First-principles data

* non-crystalline hafnium-oxygen (33.3 at.% Hf and 66.7 at.% O), Alᵢ defect, site-averaged, E_F at VBM, μ_Al from fcc Al: DFT-r2SCAN (remark: the same calculation in HSE06 failed its lab check; a learned potential made the glass) formation energy (charge +3) -8.56 eV, formation energy (charge +2) -4.91 eV, formation energy (charge +1) -1.53 eV
* PdGeS₃ (space group C2/m): r²SCAN with spin–orbit coupling (remark: The undoped crystal's own electrons and holes change the coefficient by 10 μV/K or more up to 10¹⁸ per cm³ at 900 K, and the second set's often at heavier doping and lower temperature too. Those values hang on the gap, and on giving electrons and holes the same relaxation time. r2SCAN usually makes a gap too narrow) undoped Seebeck coefficient (900 K) -421 μV/K
* La₅Pd₅Pt₂ (space group C2/m): DFT-r2SCAN colour CIELAB (L*) 73, colour CIELAB (a*) 4, colour CIELAB (b*) 1, colour CIELAB (C*) 5
* Mg₂CdTe₃ (space group Imm2), temperature: 300, mass of: Mg, mass: 112.4: Boltzmann equation in r²SCAN+rVV10, with Mg's mass set to 112.4 mean lattice thermal conductivity at 300 K by the Boltzmann equation in r2SCAN, with one element's mass changed 6.28 W/(m K), lattice thermal conductivity in its best direction at 300 K by the Boltzmann equation in r2SCAN, with one element's mass changed 6.62 W/(m K), lattice thermal conductivity in its worst direction at 300 K by the Boltzmann equation in r2SCAN, with one element's mass changed 6.07 W/(m K), ratio of the best direction's lattice thermal conductivity to the worst's at 300 K by the Boltzmann equation in r2SCAN, with one element's mass changed 1.09, mean lattice thermal conductivity with one isotope of each element at 300 K by the Boltzmann equation in r2SCAN, with one element's mass changed 6.44 W/(m K), mean width of the phonons, as a share of their frequency, at 300 K by the Boltzmann equation in r2SCAN, with one element's mass changed 1.69 %
* Ba₂ScPd₃Sb₄ (space group P-4m2): r²SCAN+rVV10 formation energy -0.97 eV/atom
* Lu2SbTe (space group P4/mmm): OFR2 calculated band gap 0.00 eV
* Sr₂ScO₃Br (space group P4/nmm): r²SCAN+rVV10 hole mass (in the ab plane) 1.2 m_e
* Y3Mg3PdAu2 (space group P-62m): DFT-r2SCAN width of hyperbolic range 0.00 eV, mean interband ε2 from 800 to 2500 nm 38